Computed values

Crystal & Symmetry & Method & Result \\
\hline
NiPt$_5$P & P4/mmm & r2SCAN & conventional cell volume 103.5 Å³; number of formula units Z 1; volume per atom 14.78 Å³ \\
AlSb & F-43m & LAK & conventional cell volume (8 atoms) 246.1 Å³; volume per atom 30.77 Å³ \\